compound, space group, functional, barrier height for layer gliding [meV/Å²], barrier height for layer gliding (at the higher-barrier gap where there are two) [meV/Å²]
Al2S3, R32, vdW-DF3-opt2, 0.22, 0.22
1T-TiS2, -, r2SCAN+rVV10, 3.26, 3.26
příbramite (CuSbSe2), Pnma, r2SCAN+D4, 24.56, 24.56
NbSe5, Cmcm, optB86b-vdW, 4.16, 4.16